Calculated properties

| crystal | space group | method | logarithmic volume derivative of the magnetic moment | bulk modulus of elasticity [GPa] |
|---|---|---|---|---|
| Hf4TaZn3 | P4/mmm | r²SCAN | 5.34 | 128 |
| Ba3Sr8Ca | P-31m | r²SCAN | -0.15 | 11.0 |
| Ni8RhS8 | Fm-3m | r²SCAN | 1.27 | 125 |
| Cu6InO8Cl | Fm-3m | r²SCAN | 0.25 | 164 |